According to r2SCAN meta-GGA, hexagonal RhIr₂Zn₃Ga₃ intermetallic in P6̄2m, No. 189 has a formation energy of -0.4 eV per atom.
At the r2SCAN meta-GGA level, orthorhombic Hf₄AuZn₃ intermetallic in Pmm2, No. 25 shows a permittivity at 633 nm (ε1) of -2.7 and a permittivity at 633 nm (ε2) of 13.
According to DFT-LDA, NaLi2TaO4 in C2/m (remark: doubtful: the cell and its end members may not have kept one structure) has an energy of mixing from Li3TaO4 and Na3TaO4 in the C2/m structure of 30.86 meV/atom.
At the r2SCAN+rVV10 level, orthorhombic lanthanum cobalt sulfide (La₂Co₂S₅) in Pnma, No. 62 shows a theoretical band gap of 0.6 eV.
According to r2SCAN meta-GGA, trigonal Gd₆RuSi₂S₁₄ in P3, No. 143 has a nearest neighbours (Si–S) of 2.09 Å, a nearest neighbours (Ru–S) of 2.47 Å and a nearest neighbours (Gd–S) of 2.71 Å.
According to r2SCAN meta-GGA, tetragonal LaHfIr intermetallic in P4/nmm, No. 129 has a mean Bader charge (La) of 1.18 e, a mean Bader charge (Hf) of 1.45 e and a mean Bader charge (Ir) of -2.63 e.
At the r2SCAN+rVV10 level, orthorhombic barium manganese tin telluride (Ba₂MnSnTe₅) in Cmc2₁, No. 36 shows an electrons per atom (filled shells, Ba 5p) of 6.0, a band centre from the Fermi level (filled shells, Ba 5p) of -13.11 eV, an electrons per atom (filled shells, Mn 3d) of 5.4, a band centre from the Fermi level (filled shells, Mn 3d) of -3.04 eV, an electrons per atom (filled shells, Sn 5s) of 1.4 and a band centre from the Fermi level (filled shells, Sn 5s) of -8.15 eV.
At the r2SCAN+rVV10 level, GaSbTe2 in R-3m shows a theoretical band gap of 0.0 eV.
According to r2SCAN+rVV10, Th2PCl2 in P-3m1 has a nearest neighbours (Th–P) of 2.81 Å and a nearest neighbours (Th–Cl) of 2.94 Å.
At the r2SCAN meta-GGA level, Pd8In2Ga in Immm shows a colour CIELAB (L*) of 82, a colour CIELAB (a*) of 1, a colour CIELAB (b*) of 5 and a colour CIELAB (C*) of 5.
According to r2SCAN+rVV10, cubic gallium bismuth arsenide (Ga₈BiAs₇) in F4̄3m, No. 216 has a shear modulus of 43 GPa and a Young's modulus of 108 GPa.
According to r2SCAN meta-GGA, tetragonal calcium zirconium manganese silicide (CaZrMn₄Si₄) in P4/mmm, No. 123 has an interband ε2 (0.5 eV) of 42, an interband ε2 (0.75 eV) of 29, an interband ε2 (1 eV) of 31, an interband ε2 (1.25 eV) of 29, an interband ε2 (1.5 eV) of 25 and an interband ε2 (2 eV) of 18.
At the r2SCAN+U level, trigonal FrCe(SO₄)₂ in P3̄, No. 147 shows a magnetisation of 0.050 T.
According to r2SCAN meta-GGA, monoclinic SrLaZnRuO₆ in Pc, No. 7 has a vibrational free energy (50 K) of 56 meV/atom, a vibrational free energy (100 K) of 54 meV/atom, a vibrational free energy (200 K) of 43 meV/atom, a vibrational free energy (298 K) of 24 meV/atom, a vibrational free energy (600 K) of -74 meV/atom and a vibrational free energy (1000 K) of -260 meV/atom.
According to r2SCAN+U+rVV10, monoclinic thallium magnesium titanium bromide (TlMgTiBr₆) in Cc, No. 9 has a sizes of spin moments (with spin-orbit coupling, Ti) of 0.89 μB and a net spin moment (with spin-orbit coupling) of 1.00 μB per formula unit.
At the r2SCAN meta-GGA level, rhombohedral Pu₂Ir₃Al intermetallic in R3̄m, No. 166 shows a states at the Fermi level of 0.92 per eV per atom.